When Ca2PtAu (space group No. 38) (-1.2% uniaxial strain along [100]) is calculated with r²SCAN, the distance from Ca to its farthest first-shell neighbor is 3.119 angstrom and the average transverse strain is 0.512 %.